| Crystal | Space group | Theory | Result |
|---|---|---|---|
| orthorhombic NaGaH4 (sodium tetrahydrogallate) | Cmcm, no. 63 | r2SCAN meta-GGA | electron density of states mass 0.74 m_e; effective density of conduction states at 300 K 1.6e+19 per cm³; distance to the next conduction band 0.27 eV; hole mass 1.4 m_e; hole density of states mass 2.0 m_e; effective density of valence states at 300 K 7.1e+19 per cm³ |
| K2NaYBr6 | P21/c | r2SCAN+rVV10 | electron density of states mass 14 m_e; effective density of conduction states at 300 K 1.3e+21 per cm³; distance to the next conduction band 0.00 eV; hole mass 7.7 m_e; hole density of states mass 8.0 m_e; effective density of valence states at 300 K 5.6e+20 per cm³ |
| rhombohedral K3Tl3GeBr8 | R-3m, no. 166 | r2SCAN+rVV10 | electron density of states mass 1.5 m_e; effective density of conduction states at 300 K 4.5e+19 per cm³; distance to the next conduction band 0.38 eV; hole mass 6.8 m_e; hole density of states mass 12 m_e; effective density of valence states at 300 K 1e+21 per cm³ |
| orthorhombic Ca3AlN3 | Cmcm, no. 63 | r2SCAN meta-GGA | electron density of states mass 0.26 m_e; effective density of conduction states at 300 K 3.3e+18 per cm³; distance to the next conduction band 1.28 eV; hole mass 1.1 m_e; hole density of states mass 1.4 m_e; effective density of valence states at 300 K 4e+19 per cm³ |
| orthorhombic NbO2F (niobium dioxyfluoride) | Ima2, no. 46 | r2SCAN meta-GGA | electron density of states mass 2.7 m_e; effective density of conduction states at 300 K 1.1e+20 per cm³; distance to the next conduction band 0.40 eV; hole mass 2.4 m_e; hole density of states mass 6.7 m_e; effective density of valence states at 300 K 4.3e+20 per cm³ |
| orthorhombic Rb2LiPS4 | Fddd, no. 70 | r2SCAN+rVV10 | electron density of states mass 4.8 m_e; effective density of conduction states at 300 K 2.7e+20 per cm³; distance to the next conduction band 0.00 eV; hole mass 1.9 m_e; hole density of states mass 3.0 m_e; effective density of valence states at 300 K 1.3e+20 per cm³ |
| trigonal MgVTeO6 | P-31c, no. 163 | r2SCAN meta-GGA | electron density of states mass 6.3 m_e; effective density of conduction states at 300 K 3.9e+20 per cm³; distance to the next conduction band of its spin 0.00 eV; distance to the conduction bottom of the other spin 0.41 eV; hole mass 6.3 m_e; hole density of states mass 8.8 m_e |
| monoclinic Cs3Sm2TmSe6 | C2/m, no. 12 | r2SCAN+rVV10 | electron density of states mass 1.2 m_e; effective density of conduction states at 300 K 3.2e+19 per cm³; distance to the next conduction band 0.49 eV; hole mass 0.79 m_e; hole density of states mass 1.5 m_e; effective density of valence states at 300 K 4.5e+19 per cm³ |
| NdScNpO6 | P-31c | r2SCAN meta-GGA | electron density of states mass 17 m_e; effective density of conduction states at 300 K 1.8e+21 per cm³; distance to the next conduction band of its spin 0.00 eV; distance to the conduction bottom of the other spin 0.08 eV; hole density of states mass 34 m_e; effective density of valence states at 300 K 5e+21 per cm³ |
| rhombohedral K4CaCl6 | R-3c, no. 167 | r2SCAN+rVV10 | electron density of states mass 0.46 m_e; effective density of conduction states at 300 K 7.8e+18 per cm³; distance to the next conduction band 0.92 eV; hole mass 13 m_e; hole density of states mass 20 m_e; effective density of valence states at 300 K 2.2e+21 per cm³ |
| tetragonal Sr3CaMn2O5S2 | I-4m2, no. 119 | r2SCAN meta-GGA | electron density of states mass 1.9 m_e; effective density of conduction states at 300 K 6.5e+19 per cm³; distance to the next conduction band of its spin 0.01 eV; hole mass 15 m_e; hole density of states mass 14 m_e; effective density of valence states at 300 K 1.4e+21 per cm³ |
| CsAg2Br3 | Cmcm | r2SCAN+rVV10 | electron density of states mass 0.35 m_e; effective density of conduction states at 300 K 5.2e+18 per cm³; distance to the next conduction band 1.64 eV; hole mass 2.4 m_e; hole density of states mass 2.6 m_e; effective density of valence states at 300 K 1.1e+20 per cm³ |
| monoclinic Ba2SnS4 | P2_1/c, no. 14 | r2SCAN+rVV10 | electron density of states mass 0.50 m_e; effective density of conduction states at 300 K 8.9e+18 per cm³; distance to the next conduction band 0.27 eV; hole mass 3.9 m_e; hole density of states mass 5.4 m_e; effective density of valence states at 300 K 3.1e+20 per cm³ |
| trigonal Cs2HfF6 (cesium hexafluorohafnate) | P-3m1, no. 164 | r2SCAN meta-GGA | electron density of states mass 0.83 m_e; effective density of conduction states at 300 K 1.9e+19 per cm³; distance to the next conduction band 0.13 eV; hole mass 23 m_e; hole density of states mass 28 m_e; effective density of valence states at 300 K 3.7e+21 per cm³ |
| monoclinic BaMn(PO4)ClF | P2_1/c, no. 14 | r2SCAN+U | electron density of states mass 2.0 m_e; effective density of conduction states at 300 K 6.9e+19 per cm³; distance to the next conduction band of its spin 1.21 eV; hole mass 3.7 m_e; hole density of states mass 4.0 m_e; effective density of valence states at 300 K 2e+20 per cm³ |
| BaCu2F8 | I-4 | r2SCAN meta-GGA | electron density of states mass 21 m_e; effective density of conduction states at 300 K 2.3e+21 per cm³; distance to the next conduction band 0.00 eV; hole density of states mass 29 m_e; effective density of valence states at 300 K 3.9e+21 per cm³; distance to the next valence band 0.00 eV |